Simulation summary

Calculations on GaTe(20-1) with a NiAl(110) overlayer with r²SCAN+rVV10 yield a shortest nearest-neighbor distance across the interface of 2.55 Å and an interface dipole (ID) of 0.69 eV.
Experiment gives bulk CSi (phase not stated) a band gap of 2.9 eV. With DFT (LDA), we obtain for a sheet of CSi (R3m) (1 layer) a calculated E_g of 2.53 eV.
With DFT-r2SCAN, we obtain for La6FeAu2 (P21/c) a 5d-projected local density of states at the Fermi level per eV per lanthanum atom of 1.06, a 4f-projected local density of states at the Fermi level per eV per lanthanum atom of 0.11, a 3d-projected local density of states at the Fermi level per eV per iron atom of 0.62 and a 5d-projected local density of states at the Fermi level per eV per gold atom of 0.051.
With HSE06+D3, we obtain for BrH3Sn (Cmc21) an electron effective mass of 0.47 m_e.
Calculations on Ag2F8Mg3 (C2/m) with DFT-r2SCAN yield a c_V(298 K) of 0.623 kJ/(kg K).
With r²SCAN+rVV10, we obtain for AgCl6Rb2Sb (P21/c) a volume of 28.6 Å^3/atom.
With DFT-PBEsol, we obtain for As4GeHg2Si (Aem2) a ΔE_f of 0.06 eV atom⁻¹.
With r²SCAN with HSE06 band edges, we obtain for an As_i center in Al5As3S3 (Pmm2) a (+2/+1) level relative to the valence band maximum of 0.23 eV, a (+2/+1) level's depth below the conduction band minimum of 2.07 eV, a (+1/0) level relative to the valence band maximum of 1.36 eV, a (+1/0) level's depth below the conduction band minimum of 0.95 eV, a (0/-1) level relative to the valence band maximum of 1.40 eV and a (0/-1) level's depth below the conduction band minimum of 0.90 eV.